Simulation summary

Formula	Symmetry	Case	Functional	Remark	Result
PtRb4P2	R-3m	-	r²SCAN+rVV10 shifted to the HSE06 gap	-	theoretical onset above band gap 0.08 eV; onset of direct absorption at 10 per μm 1.41 eV; efficiency of an ideal solar cell 0.5 μm thick by direct absorption 25.8 %
lanthanum monoxide (LaO)	Fddd	-	r²SCAN+rVV10	without LO-TO splitting	highest zone-center phonon 498 cm-1
Cu2Mg2Ca3P4	P-3m1	at a temperature of 300 K	DFT (r2SCAN)	-	cubic forces at classical thermal displacements percent of harmonic 19; four phonon percent of heat carrying phonons scattering 6; tunnelling percent of conductivity 4
C26H8F2N4S4	P-1	-	r²SCAN+rVV10	-	elastic constant (C44) 15.2 GPa; elastic constant (C55) 12.0 GPa; elastic constant (C66) 9.8 GPa; elastic constant (C14) -1.3 GPa; elastic constant (C15) -1.3 GPa; elastic constant (C16) -7.6 GPa
LaSiP3	P21/c	-	DFT (r2SCAN)	-	rms displacement at 298 K (P, a) 0.090 Å; rms displacement at 298 K (P, b) 0.091 Å; rms displacement at 298 K (P, c) 0.093 Å
Sr2AlGeAs	P-1	-	r²SCAN+D3(BJ)-ATM	-	theoretical widest gap near the Fermi level 0.366 eV; theoretical gap between filled and empty levels 0.366 eV
Nb2Ru3Ga	Cmmm	-	DFT (r2SCAN)	-	electrons per atom (filled shells, Nb 4d) 4.0; band centre from the Fermi level (filled shells, Nb 4d) -3.76 eV; electrons per atom (filled shells, Ru 4d) 7.3; band centre from the Fermi level (filled shells, Ru 4d) -3.44 eV; electrons per atom (filled shells, Ga 4s) 1.0; band centre from the Fermi level (filled shells, Ga 4s) -8.11 eV
AgNiCo3O8	C2/m	-	r²SCAN+U	-	magnetic moment 0.00 μB/atom